Compound, Symmetry, Functional, Remark, Result
BaHN, Pnma, SCAN+rVV10, -, volume of the unit cell (12 atoms) 204.8 Å³
NbTi3Si2Ge2, #47, PET-OMAD-S (machine-learned potential), -, cell volume 121.4 Å³; number of formula units Z 1
BaPb2P2, #164, PBEsol, -, volume of the conventional unit cell 149.6 Å³; number of formula units Z 1; volume per atom 29.92 Å³
PbMgGa2N4, #121, r2SCAN, -, volume of the unit cell 209.8 Å³; number of atoms in the cell 16; volume per atom 13.11 Å³
Mn3ReGa4Si4, #107, HISS, -, unit-cell volume (Z = 2) 294.7 Å³; volume per atom 12.28 Å³
IrPdMg2, Fm-3m, r2SCAN, -, unit cell volume (Z = 4) 241.2 Å³
La3NiInS7, #173, r2SCAN, -, conventional cell volume 565.7 Å³; number of formula units Z 2
HfSi2O6, #21, LDA, -, cell volume (18 atoms) 299.9 Å³
YInAl2O6, Cm, MACE-MPA-0+D3(BJ) (machine-learned potential), -, conventional cell volume (Z = 2) 249.9 Å³
RuIr, #187, r2SCAN, -, cell volume V 27.70 Å³; number of formula units Z 1
CaLaNi, #63, r2SCAN, -, unit-cell volume 353.9 Å³; number of formula units Z 4; volume per atom 29.49 Å³
TaNb3V2C3, #8, MACE-MPA-0 (machine-learned potential), -, unit cell volume 235.5 Å³; number of formula units Z 2
AlInGa2Sb4, P-4m2, PET-MAD-S 1.6 (machine-learned potential), -, conventional cell volume 244.4 Å³; number of formula units Z 1
Ti3Mo2Co, #123, mBEEF, -, volume of the unit cell (6 atoms) 88.49 Å³
NiCu2Zn, #123, r2SCAN, -, conventional cell volume (Z = 1) 46.00 Å³
AgCuS2, #47, r2SCAN, -, volume of the unit cell (Z = 1) 80.72 Å³
W8MnAl, #65, r2SCAN, -, unit cell volume 310.2 Å³; number of atoms in the cell 20
SiCN2, #31, rev-vdW-DF2, -, cell volume V (8 atoms) 72.13 Å³
Cs2SnBr2I4, #44, PET-OMAD-S (machine-learned potential), -, unit cell volume 731.7 Å³; number of atoms in the cell 18
Cu3AgBr4, P-43m, HSE06, -, conventional cell volume (Z = 1) 202.6 Å³
LaSn2, Fd-3m, AM05, -, cell volume 662.4 Å³; number of atoms in the cell 24; volume per atom 27.60 Å³
Ag2CuAl2, I4mm, r2SCAN+rVV10, -, cell volume V 151.9 Å³; number of formula units Z 2; volume per atom 15.19 Å³
cubic perovskite PbSnO3, -, PBE, -, unit-cell volume (5 atoms) 70.39 Å³
Au2In4Sn, #107, PBEsol, -, conventional cell volume (Z = 2) 316.5 Å³
Nb4As3P, #8, SevenNet-0 (machine-learned potential), -, conventional cell volume 280.8 Å³; number of formula units Z 2; volume per atom 17.55 Å³
PtPoTe, #164, r2SCAN+rVV10, -, unit cell volume 157.4 Å³; number of atoms in the cell 6
CaUO4, R-3m, r2SCAN, -, cell volume (hexagonal axes) 229.0 Å³; number of formula units Z 3; volume per atom 12.72 Å³
GaAs, #194, PBEsol, -, cell volume 75.44 Å³; number of formula units Z 2
Ruddlesden-Popper Ba2SnO4, #139, rigid-ion Morse (force field), -, conventional cell volume 229.1 Å³; number of formula units Z 2
Ti4Ir7Co, #12, MACE-MPA-0 (machine-learned potential), -, unit cell volume 371.5 Å³; number of formula units Z 2
VWSi4, #65, MACE-MPA-0 (machine-learned potential), -, cell volume V (12 atoms) 157.9 Å³
Cr2Pt3, #139, r2SCAN, doubtful: it relaxed to a cell whose proportions differ from the given one's by over 8%, unit cell volume 148.3 Å³; number of atoms in the cell 10; volume per atom 14.83 Å³